- orthorhombic Rb2Mg5As4 [No. 63]: r2SCAN+rVV10 shifted to the HSE06 gap RI at 589 nm (along a) 3.07, index of refraction along b at a wavelength of 589 nm 3.13, refractive index along the c axis at 589 nm 3.10
- triclinic Ra2Rh3O8 [No. 2]: r2SCAN shifted to the HSE06 gap refractive index for 589 nm light polarised at an angle of 34° to the b-axis 2.26, index of refraction at 589 nm for light polarized 10° from the c-axis 1.95, index of refraction at 589 nm along a principal axis tilted 27° from a 3.45
- monoclinic CsCdAsSe3 [No. 14]: r2SCAN+rVV10 shifted to the HSE06 gap RI (589 nm, ⊥ bc plane) 2.36, index of refraction along b at a wavelength of 589 nm 2.60, refractive index along the c axis at 589 nm 2.66
- triclinic C22H28K2O14 [No. 2]: r2SCAN+rVV10 shifted to the HSE06 gap index of refraction at 589 nm for light polarized 35° from the c-axis 1.60, index of refraction at 589 nm along a principal axis tilted 54° from a 1.77, refractive index for 589 nm light polarised at an angle of 23° to the b-axis 1.86
- triclinic LiMn2(PO4)2·2H2O [No. 1]: r2SCAN+U shifted to the HSE06 gap refractive index for 589 nm light polarised at an angle of 46° to the b-axis 1.62, index of refraction at 589 nm along a principal axis tilted 42° from a 1.79, index of refraction at 589 nm for light polarized 39° from the c-axis 1.81
- InSbSe [Pm]: r2SCAN+rVV10 shifted to the HSE06 gap RI at 589 nm (along a) 3.17, index of refraction along b at a wavelength of 589 nm 3.53, refractive index along c* at a wavelength of 589 nm 3.57
- monoclinic C6H18I6N2Pb [No. 14]: r2SCAN shifted to the HSE06 gap + spin-orbit coupling index of refraction at 589 nm along a principal axis tilted 37° from a 2.18, index of refraction along b at a wavelength of 589 nm 2.24, index of refraction at 589 nm for light polarized 46° from the c-axis 2.30
- monoclinic NaTl2PaS4 [No. 10]: r2SCAN+rVV10 shifted to the HSE06 gap index of refraction at 589 nm along a principal axis tilted 29° from a 2.61, index of refraction along b at a wavelength of 589 nm 2.76, index of refraction at 589 nm for light polarized 12° from the c-axis 3.02
- triclinic C10H8O2 [No. 2]: r2SCAN+rVV10 shifted to the HSE06 gap index of refraction at 589 nm along a principal axis tilted 31° from a 1.64, index of refraction at 589 nm for light polarized 10° from the c-axis 1.89, refractive index for 589 nm light polarised at an angle of 32° to the b-axis 2.06
- monoclinic KFeCl3 [No. 12]: r2SCAN+U+rVV10 shifted to the HSE06 gap index of refraction at 589 nm for light polarized 33° from the c-axis 1.67, index of refraction along b at a wavelength of 589 nm 1.71, index of refraction at 589 nm along a principal axis tilted 32° from a 1.73
- monoclinic C10H19NO [No. 4]: r2SCAN+rVV10 shifted to the HSE06 gap refractive index along c* at a wavelength of 589 nm 1.59, index of refraction along b at a wavelength of 589 nm 1.60, RI at 589 nm (along a) 1.65
- monoclinic Fe2(OH)3Cl [No. 14]: r2SCAN+U shifted to the HSE06 gap RI at 589 nm (along a) 1.76, refractive index along the c axis at 589 nm 1.78, index of refraction along b at a wavelength of 589 nm 1.78
- Ba2Mn2PO3F7 [P21/c]: r2SCAN+U shifted to the HSE06 gap index of refraction along b at a wavelength of 589 nm 1.56, refractive index along c* at a wavelength of 589 nm 1.57, RI at 589 nm (along a) 1.58
- rhombohedral Ba3Rh(BO3)3 [No. 148]: r2SCAN shifted to the HSE06 gap no(589 nm) 1.88, refractive index along the c axis at 589 nm 1.97
- triclinic C15H13NO7S [No. 2]: r2SCAN+rVV10 shifted to the HSE06 gap index of refraction at 589 nm along a principal axis tilted 51° from a 1.55, index of refraction at 589 nm for light polarized 28° from the c-axis 1.98, refractive index for 589 nm light polarised at an angle of 27° to the b-axis 2.01
- tetragonal LiFeInF6 [No. 102]: r2SCAN+U shifted to the HSE06 gap no(589 nm) 1.51, refractive index along the c axis at 589 nm 1.54
- orthorhombic Sr3ZrF10 [No. 63]: r2SCAN shifted to the HSE06 gap RI at 589 nm (along a) 1.53, index of refraction along b at a wavelength of 589 nm 1.52, refractive index along the c axis at 589 nm 1.54
- rhombohedral Ba3Bi2 [No. 167]: r2SCAN+rVV10 shifted to the HSE06 gap no(589 nm) 3.67, refractive index along the c axis at 589 nm 3.58
- triclinic C17H18N2OS [No. 2]: r2SCAN+rVV10 shifted to the HSE06 gap index of refraction at 589 nm for light polarized 49° from the c-axis 1.68, refractive index for 589 nm light polarised at an angle of 38° to the b-axis 1.85, index of refraction at 589 nm along a principal axis tilted 44° from a 1.92
- orthorhombic TlCaI3 [No. 63]: r2SCAN shifted to the HSE06 gap + spin-orbit coupling RI at 589 nm (along a) 2.28, index of refraction along b at a wavelength of 589 nm 2.27, refractive index along the c axis at 589 nm 2.25
- KCdGeBr5 [C2/c]: r2SCAN+rVV10 shifted to the HSE06 gap index of refraction along b at a wavelength of 589 nm 2.08, n(589 nm) nearly ⊥ bc 2.09, index of refraction at 589 nm for light polarized 3° from the c-axis 2.26
- monoclinic Na2Y2O(BO3)2 [No. 14]: r2SCAN shifted to the HSE06 gap index of refraction at 589 nm for light polarized 58° from the c-axis 1.74, index of refraction along b at a wavelength of 589 nm 1.75, index of refraction at 589 nm along a principal axis tilted 30° from a 1.77
- monoclinic Na4MgGe2S6 [No. 5]: r2SCAN shifted to the HSE06 gap index of refraction at 589 nm along a principal axis tilted 35° from a 2.18, index of refraction at 589 nm for light polarized 18° from the c-axis 2.22, index of refraction along b at a wavelength of 589 nm 2.26
- monoclinic CsNaRu2O8 [No. 12]: r2SCAN shifted to the HSE06 gap index of refraction at 589 nm along a principal axis tilted 44° from a 1.93, refractive index for 589 nm light polarised at an angle of 43° to the b-axis 1.93, index of refraction at 589 nm for light polarized 17° from the c-axis 2.00
- SnO [Pca21]: r2SCAN+rVV10 shifted to the HSE06 gap RI at 589 nm (along a) 2.69, index of refraction along b at a wavelength of 589 nm 2.62, refractive index along the c axis at 589 nm 2.71 [expt.: SnO (P4/nmm): refractive index = 2.78 (at 589 nm)]
- triclinic C12H32Au2Cl8N2O6 [No. 2]: r2SCAN+rVV10 shifted to the HSE06 gap index of refraction at 589 nm along a principal axis tilted 19° from a 1.61, refractive index for 589 nm light polarised at an angle of 4° to the b-axis 1.85, index of refraction at 589 nm for light polarized 31° from the c-axis 1.87
- triclinic BiCuMo2O8 [No. 1]: r2SCAN shifted to the HSE06 gap + spin-orbit coupling index of refraction at 589 nm for light polarized 11° from the c-axis 2.57, n(589 nm) nearly ⊥ bc 3.30, refractive index for 589 nm light polarised at an angle of 31° to the b-axis 3.62
- rhombohedral LiHgSCl [No. 160]: r2SCAN+rVV10 shifted to the HSE06 gap no(589 nm) 2.58, refractive index along the c axis at 589 nm 1.98
- EuMnOS [P63mc]: r2SCAN shifted to the HSE06 gap no(589 nm) 2.52, refractive index along the c axis at 589 nm 2.90
- EuGe(BO3)2 [R-3]: r2SCAN shifted to the HSE06 gap no(589 nm) 1.91, refractive index along the c axis at 589 nm 1.89
- trigonal BaVAsO6 [No. 149]: r2SCAN shifted to the HSE06 gap no(589 nm) 2.22, refractive index along the c axis at 589 nm 2.08
- trigonal W2MoTe4Se2 [No. 156]: r2SCAN+rVV10 shifted to the HSE06 gap no(589 nm) 4.78, refractive index along the c axis at 589 nm 3.60